First-principles data

DFT (r2SCAN) run on NaWSi2 (Cmcm) finished: cell volume V = 3162 Å³, number of atoms in the cell = 160, volume per atom = 19.76 Å³
DFT (PBEsol) run on HfMo2N3 (P63/mmc) finished: cell volume V = 124.1 Å³, number of formula units Z = 2
DFT (r2SCAN) run on Ni2Ga2Si (P-3m1) finished: cell volume V (5 atoms) = 65.05 Å³
DFT (r2SCAN) run on AcAg(SeO4)2 (P-1) finished: cell volume V (Z = 2) = 349.4 Å³
DFT (r2SCAN) run on MgGaAs (C2) finished: cell volume V = 268.8 Å³, number of formula units Z = 4
Stillinger-Weber (force field) run on Hg3STe2 (Cm) finished: cell volume V (Z = 2) = 366.3 Å³
mBEEF run on W5Nb3 (P-4m2) finished: cell volume V (8 atoms) = 131.8 Å³, volume per atom = 16.48 Å³
HISS run on Sn2Si2CGe3 (Pmm2) finished: cell volume V = 167.1 Å³, number of formula units Z = 1, volume per atom = 20.89 Å³
r2SCAN+rVV10 run on LiBi2AuSe4 (C2/c) finished: cell volume V (Z = 4) = 811.2 Å³
DFT (r2SCAN) run on Al4P2AsSb (Pm) finished: cell volume V = 185.3 Å³, number of atoms in the cell = 8
PET-MAD-S 1.6 (machine-learned potential) run on Ni3AgSb2Bi (Cm) finished: cell volume V (Z = 2) = 256.2 Å³
r2SCAN-L run on LuAg2In (Fm-3m) finished: cell volume V = 328.5 Å³, number of atoms in the cell = 16, volume per atom = 20.53 Å³
r2SCAN+U run on KPaUO6 (P4/nmm) finished: cell volume V = 307.8 Å³, number of formula units Z = 2, volume per atom = 17.10 Å³
DFT (r2SCAN) run on ZrTe3O8 (Ia-3) finished: cell volume V (Z = 8) = 1478 Å³
r2SCAN+rVV10 run on CsLiCoF4 (P4/mmm) finished: cell volume V = 109.5 Å³, number of atoms in the cell = 7
SevenNet-l3i5 (machine-learned potential) run on Ba3ZnP2O (P4/mmm) finished: cell volume V (7 atoms) = 218.5 Å³
DFT (PBEsol) run on Mn2TlS2 (I4/mmm) finished: cell volume V = 171.6 Å³, number of formula units Z = 2
DFT (r2SCAN) run on Li3PSe2S2 (Fmm2) finished: cell volume V = 679.4 Å³, number of atoms in the cell = 32
RPBE run on La4InSbS9 (P41212) finished: cell volume V (120 atoms) = 3208 Å³
vdW-DF2 run on baddeleyite-type HfO2 finished: cell volume V = 148.2 Å³, number of atoms in the cell = 12
DFT (PBEsol) run on Y6WSe12 (R-3) finished: cell volume V (hexagonal axes, 57 atoms) = 1454 Å³, volume per atom = 25.52 Å³
DFT (PBEsol) run on Mg3SbH3 (Pm-3m) finished: cell volume V (7 atoms) = 141.4 Å³
DFT (r2SCAN) run on Ga3PBi2 (Imm2) finished: cell volume V (12 atoms) = 330.3 Å³
rev-vdW-DF2 run on NbPt2Se3Te3 (P3m1) finished: cell volume V (Z = 1) = 221.7 Å³
DFT (r2SCAN) run on YZnGaO4 (Cm) finished: cell volume V (Z = 6) = 516.6 Å³
r2SCAN+U run on MnFe7(PO4)8 (Pm) finished: cell volume V = 550.1 Å³, number of atoms in the cell = 48, volume per atom = 11.46 Å³
DFT (r2SCAN) run on CuGa3O5 (P63mc) finished: cell volume V = 194.2 Å³, number of formula units Z = 2
DFT (r2SCAN) run on LaGaTeO6 (P312) finished: cell volume V (9 atoms) = 120.5 Å³, volume per atom = 13.39 Å³
rVV10 run on ScAlO3 perovskite (Pnma) finished: cell volume V = 192.2 Å³, number of atoms in the cell = 20
DFT (PBEsol) run on BAlN2 (P-4m2) finished: cell volume V (Z = 1) = 32.52 Å³, volume per atom = 8.131 Å³
DFT (r2SCAN) run on Ho5S7 (C2/m) finished: cell volume V = 536.9 Å³, number of atoms in the cell = 24
DFT (PBEsol) run on cubic GeSe finished: cell volume V (Z = 4) = 171.5 Å³